Q: What does MACE-MPA-0 (machine-learned potential) give for S1 Ta1 (space group I4$_{1}$md)?
A: The conventional cell volume (Z = 4) is 121.7 Å³ and the volume per atom is 15.21 Å³.

Task: estimate the r2SCAN meta-GGA result for Fe3 Mn2 Pd3 (space group R$\bar{3}$m) (remark: not the ground state).
Answer: unit cell volume (hexagonal axes, Z = 3) 336.6 Å³

Task: estimate the DFT-LDA result for Ag1 Al1 (space group P4/mmm).
Answer: volume of the conventional unit cell 31.20 Å³ and number of atoms in the cell 2

Q: What does DFT (PBEsol) give for La4SbP2Se (space group P2/m)?
A: The volume of the conventional unit cell is 228.1 Å³ and the number of atoms in the cell is 8.

Q: What does r2SCAN meta-GGA give for Co1 Nb1 Y1 (space group P4/mmm)?
A: The unit-cell volume is 115.2 Å³, the number of formula units Z is 2 and the volume per atom is 19.20 Å³.

Task: estimate the PET-OMAD-S (machine-learned potential) result for P3 S1 Te2 Y6 (space group C2/m).
Answer: volume of the conventional unit cell 567.5 Å³, number of formula units Z 2 and volume per atom 23.65 Å³

Task: estimate the DFT (PBE) result for La1 Ru1 Sn2 (space group Cmcm).
Answer: cell volume (16 atoms) 381.4 Å³

Task: estimate the PET-MAD-S 1.6 (machine-learned potential) result for Ge4 S1 Se3 (space group R$\bar{3}$m).
Answer: unit cell volume (hexagonal axes) 522.7 Å³ and number of formula units Z 3

Q: What does r²SCAN+rVV10 give for Ge1 Nb1 Te6 (space group C2/m)?
A: The unit-cell volume is 935.4 Å³ and the number of formula units Z is 4.

Q: What does r2SCAN meta-GGA give for Au1 Li2 (space group Pnma) (remark: doubtful)?
A: The conventional cell volume (Z = 4) is 179.7 Å³.

Task: estimate the DFT-LDA result for Hg1 Mg3 O4 (space group C2/m).
Answer: unit cell volume 168.8 Å³ and number of formula units Z 2

Q: What does r2SCAN meta-GGA give for Co1 H8 K1 (space group I$\bar{4}$m2)?
A: The volume of the conventional unit cell is 196.2 Å³ and the number of formula units Z is 2.

Q: What does SG4 give for S1 Se1 Te2 Zn4 (space group I$\bar{4}$)?
A: The unit cell volume is 385.0 Å³ and the number of formula units Z is 2.

Task: estimate the r2SCAN meta-GGA result for LaRuGaGe2 (space group Imm2).
Answer: cell volume 201.3 Å³ and number of formula units Z 2

Task: estimate the r2SCAN meta-GGA result for Fe1 Pt1 (space group Pm$\bar{3}$m) (remark: not the ground state).
Answer: cell volume 28.36 Å³ and number of formula units Z 1

Q: What does PET-MAD-S 1.6+D3(BJ) (machine-learned potential) give for Cd1 S2 Zn1 (space group Cm)?
A: The cell volume is 352.5 Å³, the number of formula units Z is 4 and the volume per atom is 22.03 Å³.

Task: estimate the r2SCAN meta-GGA result for La1 Ni3 Pt2 (space group Cmmm).
Answer: unit cell volume 190.2 Å³ and number of formula units Z 2

Q: What does optB88-vdW give for As3 Ga4 P1 (space group P$\bar{4}$3m)?
A: The unit-cell volume is 186.1 Å³ and the number of formula units Z is 1.

Task: estimate the DFT (PBEsol) result for K1 Li2 Na1 Se2 (space group P4mm).
Answer: unit-cell volume 132.3 Å³ and number of formula units Z 1

Q: What does r2SCAN meta-GGA give for Y2GaRhW2O12 (space group P21)?
A: The unit cell volume is 416.2 Å³ and the number of atoms in the cell is 36.

Task: estimate the r2SCAN meta-GGA result for Ca1 La2 O6 Sn1 (space group P2$_{1}$/c).
Answer: volume of the unit cell 286.6 Å³ and number of atoms in the cell 20

Q: What does r²SCAN+rVV10 give for I1 K1 O6 Sb4 (space group P6/mmm)?
A: The volume of the unit cell is 266.3 Å³, the number of formula units Z is 1 and the volume per atom is 22.19 Å³.

Q: What does DFT (PBE) give for HfMoN2 (space group P-6m2)?
A: The unit cell volume (Z = 1) is 44.12 Å³ and the volume per atom is 11.03 Å³.

Q: What does r²SCAN+D3(BJ) give for NbV5 (space group C2/m)?
A: The unit cell volume (12 atoms) is 165.5 Å³.